DFT results

[LAK] lanthanum nitride (LaN) (#194) (remark: doubtful: it includes the strain energy of another functional's geometry): E_f = -1.54 eV per atom; vs experiment: LaN (rock salt, Fm-3m): formation enthalpy -302 kJ/mol
[GAM] AlPSiS (P3m1): mean electronic dielectric constant ε∞ = 6.614, mean long-wavelength refractive index = 2.572, optical anisotropy Δn (ne − no) = -0.518
[rev-vdW-DF2] Ta2NbAsP2 (#38), -3% uniaxial strain along [001]: average volume per atom = 16.3 A^3/atom
[HSEsol] VCo3Zn2 (#123): average volume per atom = 11.1 A^3/atom
[HSE06+BSE] LaBiO2Se (P21/m): n at 589 nm including e–h interaction = 2.841
[AM05] RhPtNi2Cu4 (#42) (remark: doubtful: it includes the strain energy of another functional's geometry): E_f = 0.03 eV per atom
[r²SCAN+rVV10] Pmmn Cu3Sn(021) on R-3m Bi2Te2S(0001): closest atomic contact across the interface = 2.67 angstrom
[DFT-HSE06] Mg2AsN3 (#36): computed Eg = 4.16 eV
[r²SCAN+rVV10 with HSE06 band edges] F-43m CdSe(110) with a Pbcm PbO(100) overlayer: VBO (PbO − CdSe) = 0.49 eV, CBO (PbO − CdSe) = 2.00 eV
[r²SCAN+rVV10] FeTaTe3 (#11): bulk modulus B0 = 29 GPa
[DFT-r2SCAN] Na2AgPtO4 (#10): me* (DOS) = 9.6 m_0, effective density of states at the conduction band edge at room temperature = 7.4e+20 cm⁻³, E(next same-spin CB) − E(lowest CB) = 0.00 eV, valence-band hole effective mass = 1.8 m_0, hole density-of-states effective mass = 3.8 m_0, effective density of states in the valence band at room temperature = 1.8e+20 cm⁻³
[r²SCAN+rVV10] Imma Zn2SnO4(010) [spinel (110)] covered by I-42d SiO2(100): closest atomic contact across the interface = 1.61 angstrom
[r²SCAN+rVV10] BaAg2AsTe4 (#23): average volume per atom = 32.0 A^3/atom
[mBEEF] RbBrCl2 (R-3m), neutral Rb vacancy, 48-atom cell, from the pure elements (remark: doubtful: it includes the strain energy of another functional's geometry): ΔEf = 5.42 eV
[DFT-r2SCAN] BaLaAlO4 (#19): shortest Al–O bond length = 1.75 angstrom, shortest La–O bond length = 2.39 angstrom, shortest Ba–O bond length = 2.54 angstrom
[r²SCAN+rVV10] Ba2N2S (#15): N quadrupolar coupling constant CQ (absolute value) = 0.758 MHz, highest-frequency N NQR line = 0.623 MHz, sulfur electric field gradient (Vzz) = -0.39 ×10²¹ V/m², (Vxx − Vyy)/Vzz at the S site = 0.80, S quadrupolar coupling constant CQ (absolute value) = 0.659 MHz, highest-frequency S NQR line = 0.363 MHz
[DFT-PBEsol] RuNi4Al5 (P4/mmm): lowest zone-center optical phonon frequency (negative if imaginary) = 93.02 cm-1
[r²SCAN+U] CaCo(CO3)2 (R-3): me* (DOS) = 6.4 m_0, effective density of states at the conduction band edge at room temperature = 4e+20 cm⁻³, E(next same-spin CB) − E(lowest CB) = 0.87 eV, valence-band hole effective mass = 3.2 m_0, hole density-of-states effective mass = 6.1 m_0, effective density of states in the valence band at room temperature = 3.8e+20 cm⁻³
[DFT-PBEsol] Mg5Au (#123), on the lattice of Mg5Ni: phonon-limited in-plane resistivity ρab at room temperature = 4.793 μΩ cm, 300 K lattice-scattering resistivity along c = 5.676 μΩ cm, electron-phonon mass enhancement parameter λ = 0.269, mean free path le of conduction electrons at room temperature = 19.55 nm
[DFT-r2SCAN] Ca3LaPt8 (#160): product of resistivity and electron mean free path along the least favourable axis = 12.3 ×10⁻¹⁶ Ω m²
[DFT-r2SCAN] CsPtWO6 (#74): net magnetization = 0.039 T, electron spin polarisation at εF = -57 %
[DFT-HSE06] FeNbTe5 (#11): computed Eg = 0.00 eV
[DFT-r2SCAN] Cs2AgLuF6 (#225): computed Eg (direct) = 4.08 eV
[r²SCAN+rVV10] Cs3Ca2Br4Cl3 (#71): mean net atomic charge of Cs from Bader analysis = 0.87 e, mean net atomic charge of Ca from Bader analysis = 1.57 e, mean net atomic charge of Br from Bader analysis = -0.81 e, mean net atomic charge of Cl from Bader analysis = -0.83 e